r²SCAN+rVV10 run on Ga2SiTe [I-42d], at 300 K finished: median free path (heat carriers) = 170 nm, median speed (heat carriers) = 2.2 km/s, median lifetime (heat carriers) = 62 ps